Computed values

TiPd2Bi (P4/mmm) by r²SCAN → real part of the relative permittivity at 633 nm -1.2, ε2 at 633 nm 32
LaPt10Bi (Pmmm, No. 47) by r²SCAN → real part of the relative permittivity at 633 nm -6.3, ε2 at 633 nm 26
YPdPtSi2 (P4/nmm) by r²SCAN → real part of the relative permittivity at 633 nm -3.7, ε2 at 633 nm 10
Ag6InO8Cl (Fm-3m, No. 225) by r²SCAN → real part of the relative permittivity at 633 nm 7.4, ε2 at 633 nm 2.1
SrCa2MgPd (P4/mmm, No. 123) by r²SCAN → real part of the relative permittivity at 633 nm -8.2, ε2 at 633 nm 8.2
CaMg9Zn3 (C2/m, No. 12) by r²SCAN → real part of the relative permittivity at 633 nm -25, ε2 at 633 nm 18
La6AsP3Se2 (C2/m, No. 12) by r2SCAN+rVV10 → real part of the relative permittivity at 633 nm 8.1, ε2 at 633 nm 3.4
MgSnSb (Cm) by r2SCAN+rVV10 → real part of the relative permittivity at 633 nm 15, ε2 at 633 nm 10
Y5SbSe5 (C2/m) by r2SCAN+rVV10 → real part of the relative permittivity at 633 nm 4.0, ε2 at 633 nm 0.96
CaOs4Si2 (Cmmm) by r²SCAN → real part of the relative permittivity at 633 nm 21, ε2 at 633 nm 23
YNiAl3 (Pnma) by r²SCAN → real part of the relative permittivity at 633 nm -0.23, ε2 at 633 nm 19
CaGa7 (C2/m, No. 12) by r²SCAN → real part of the relative permittivity at 633 nm -18, ε2 at 633 nm 45
Sr2CuTe2F2 (P-4m2, No. 115) by r²SCAN → real part of the relative permittivity at 633 nm 3.1, ε2 at 633 nm 0.22
Sc6Pt5Ag (Immm, No. 71) by r²SCAN → real part of the relative permittivity at 633 nm -5.9, ε2 at 633 nm 6.0
SrSc2S3 (P-3m1, No. 164) by r²SCAN → real part of the relative permittivity at 633 nm -4.0, ε2 at 633 nm 2.3
Ti5Ni4Ru (P4/mmm, No. 123) by r²SCAN → real part of the relative permittivity at 633 nm 6.1, ε2 at 633 nm 11